Simulation summary

* GdNiGe [Pnma]: r²SCAN largest magnetic moment from the spin density integrated over an atomic sphere 7.07 Bohr magnetons, altermagnetic stabilisation energy, min E_other − min E_AM -6.0 meV per magnetic atom